Hf2NbAl in Cmcm, (221) surface by r2SCAN meta-GGA -> surface energy per unit area 2.00 J/m^2
TbIr₄B₄ in P4₂/n, (110)-oriented surface, terminated by a half layer of Tb over B by r2SCAN meta-GGA -> surface energy per unit area 2.07 J/m^2
MgIrH₂ in P4/mmm, (111)-oriented surface by DFT (PBEsol) -> surface energy per unit area 1.07 J/m^2
Mg₂Zn₃SSe₄ in Cm, (010)-oriented surface, slab thickness = 4.0 Å by r2SCAN meta-GGA -> surface energy per unit area 0.40 J/m^2
K₂PrSbS₄ in P1̄, (112)-oriented surface by r2SCAN+rVV10 -> surface energy per unit area 0.40 J/m^2
LaNi4Cu in P-6m2, (21-31) surface by r2SCAN meta-GGA -> surface energy per unit area 1.80 J/m^2
hcp Dy in P6₃/mmc, (101̄0)-oriented surface, terminated by Dy over Dy by r2SCAN meta-GGA -> surface energy per unit area 1.10 J/m^2
Mn₄Fe₂Ga₃ in P3̄m1, (112̄0)-oriented surface by r2SCAN meta-GGA -> surface energy per unit area 1.46 J/m^2
Fr₂Te in P6₃/mmc, (101̄0)-oriented surface by r2SCAN+rVV10 -> surface energy per unit area 0.25 J/m^2
Ti₂NbSi in P4₂/n, (210)-oriented surface by r2SCAN meta-GGA -> surface energy per unit area 2.29 J/m^2
LiPtGa in P6₃/mmc, (101̄3)-oriented surface by r2SCAN meta-GGA -> surface energy per unit area 0.94 J/m^2
La₂Ni₂Ir in Immm, (011)-oriented surface, spin-unpolarized by r2SCAN+rVV10 -> surface energy per unit area 1.35 J/m^2
Pd₃Al in Pm3̄m, (100)-oriented surface by r2SCAN meta-GGA -> surface energy per unit area 1.59 J/m^2
CaPt₂Al₂ in I4/mmm, (101)-oriented surface, terminated by a half layer of Ca over Al by r2SCAN meta-GGA -> surface energy per unit area 1.33 J/m^2
Rb₂MgCl₂I₂ in I4/mmm, (100)-oriented surface, slab thickness = 5.1 Å by r2SCAN+rVV10 -> surface energy per unit area 0.26 J/m^2
GdBiCr₂O₈ in Imm2, (100)-oriented surface by r2SCAN+U -> surface energy per unit area 0.37 J/m^2